Simulation summary

compound	symmetry	theory	result
Pt5Pd3B4	Cm	PBEsol	volume of the unit cell (24 atoms) 305.0 Å³; volume per atom 12.71 Å³
C6H6BrNO	P21	r2SCAN+D3(BJ)	conventional cell volume 314.3 Å³; number of formula units Z 2
Ca2GeO4	Pnma	r2SCAN+rVV10	volume of the conventional unit cell (Z = 4) 399.8 Å³; volume per atom 14.28 Å³
ordered Al0.75Ga0.25Te	I-42m	PET-OMAD-S (machine-learned potential)	unit cell volume (16 atoms) 415.9 Å³